First-principles data

In on Ga's site in In7GaP8 (F-43m) (in the growth that favours it most) was studied in r2SCAN+rVV10 with HSE06 band edges (remark: Its formation energy is below zero at every Fermi level, so either the crystal takes up this defect in bulk, or a competing phase that would limit it isn't listed), where its formation energy with the Fermi level at midgap equals -0.28 eV.
SrTeSe2 (Pm, #6) was studied in HSE06 + SOC, where its Seebeck coefficient S of the undoped material at 600 K equals -256 μV K⁻¹ and its Seebeck coefficient S of the undoped material at 900 K equals -224 μV K⁻¹.